## Mn₃O₂F₄ (P2₁/c, monoclinic)
r²SCAN+U results
field gradient Vzz (O): -10.5 ×10²¹ V/m²
field gradient's asymmetry (O): 0.28
quadrupole coupling size (O): 6.53 MHz
highest NQR line (O): 1.93 MHz

## LaZn₃As₃ (P6₃/mmc, hexagonal)
DFT-r2SCAN results
field gradient Vzz (La): 3.26 ×10²¹ V/m²
field gradient's asymmetry (La): 0.00
quadrupole coupling size (La): 16.2 MHz
highest NQR line (La): 3.48 MHz

## Mg6Pd3Ag (P21/m)
DFT-r2SCAN results
field gradient Vzz (Ag): 0.81 ×10²¹ V/m²
field gradient's asymmetry (Ag): 0.21

## ZrAu₆Zn₅ (Cmmm, orthorhombic)
DFT-r2SCAN results
field gradient Vzz (Zr): -2.20 ×10²¹ V/m²
field gradient's asymmetry (Zr): 0.34
quadrupole coupling size (Zr): 9.38 MHz
highest NQR line (Zr): 2.75 MHz

## ScZrNS (R3m, rhombohedral)
DFT-r2SCAN results
field gradient Vzz (Sc): 0.65 ×10²¹ V/m²
field gradient's asymmetry (Sc): 0.00
quadrupole coupling size (Sc): 3.45 MHz
highest NQR line (Sc): 0.739 MHz
field gradient Vzz (Zr): 1.10 ×10²¹ V/m²
field gradient's asymmetry (Zr): 0.00

## Ti4MoN4 (I4/m)
DFT-r2SCAN results
field gradient Vzz (Ti): 0.97 ×10²¹ V/m²
field gradient's asymmetry (Ti): 0.69
quadrupole coupling size (Ti): 5.79 MHz
highest NQR line (Ti): 1.18 MHz
field gradient Vzz (Mo): -1.71 ×10²¹ V/m²
field gradient's asymmetry (Mo): 0.00

## C₁₂H₁₆FeN₂O₈ (P1̄, triclinic)
r²SCAN+rVV10 results
field gradient Vzz (N): -7.24 ×10²¹ V/m²
field gradient's asymmetry (N): 0.21
quadrupole coupling size (N): 3.58 MHz
highest NQR line (N): 2.87 MHz
field gradient Vzz (Fe): 18.7 ×10²¹ V/m²
field gradient's asymmetry (Fe): 0.33

## Sc2Co3Pd (P63/mmc)
DFT-r2SCAN results
field gradient Vzz (Sc): -0.16 ×10²¹ V/m²
field gradient's asymmetry (Sc): 0.00
quadrupole coupling size (Sc): 0.857 MHz
highest NQR line (Sc): 0.184 MHz
field gradient Vzz (Co): 0.97 ×10²¹ V/m²
field gradient's asymmetry (Co): 0.14

## C15H17F2NO2 (P21)
r²SCAN+rVV10 results
field gradient Vzz (N): -12.1 ×10²¹ V/m²
field gradient's asymmetry (N): 0.10
quadrupole coupling size (N): 5.97 MHz
highest NQR line (N): 4.62 MHz

## BaPtZn (Pnma)
DFT-r2SCAN results
field gradient Vzz (Ba): 1.55 ×10²¹ V/m²
field gradient's asymmetry (Ba): 0.42
quadrupole coupling size (Ba): 8.86 MHz
highest NQR line (Ba): 4.56 MHz
field gradient Vzz (Zn): 5.28 ×10²¹ V/m²
field gradient's asymmetry (Zn): 0.43

## LaNiGe₂ (Cmmm, orthorhombic)
DFT-r2SCAN results
field gradient Vzz (La): -3.13 ×10²¹ V/m²
field gradient's asymmetry (La): 0.04
quadrupole coupling size (La): 15.6 MHz
highest NQR line (La): 3.34 MHz
field gradient Vzz (Ni): -1.46 ×10²¹ V/m²
field gradient's asymmetry (Ni): 0.17

## SrMnRhO6 (P312)
DFT-r2SCAN results
field gradient Vzz (Sr): -4.42 ×10²¹ V/m²
field gradient's asymmetry (Sr): 0.00
quadrupole coupling size (Sr): 32.6 MHz
highest NQR line (Sr): 5.43 MHz
field gradient Vzz (Mn): 1.01 ×10²¹ V/m²
field gradient's asymmetry (Mn): 0.00

## VMn5Al4 (P4/mmm)
DFT-r2SCAN results
field gradient Vzz (V): 1.61 ×10²¹ V/m²
field gradient's asymmetry (V): 0.00
quadrupole coupling size (V): 2.02 MHz
highest NQR line (V): 0.433 MHz

## SrHgZnF₆ (P3̄1c, trigonal)
DFT-r2SCAN results
field gradient Vzz (Sr): 0.26 ×10²¹ V/m²
field gradient's asymmetry (Sr): 0.00
quadrupole coupling size (Sr): 1.93 MHz
highest NQR line (Sr): 0.321 MHz
field gradient Vzz (Zn): 0.71 ×10²¹ V/m²
field gradient's asymmetry (Zn): 0.00

## Sc₃Si (P4₂/n, tetragonal)
DFT-r2SCAN results
field gradient Vzz (Si): -0.86 ×10²¹ V/m²
field gradient's asymmetry (Si): 0.63

## khibinskite (K₂ZrSi₂O₇)
DFT-r2SCAN results
field gradient Vzz (Zr): 2.70 ×10²¹ V/m²
field gradient's asymmetry (Zr): 0.98
quadrupole coupling size (Zr): 11.5 MHz
highest NQR line (Zr): 3.05 MHz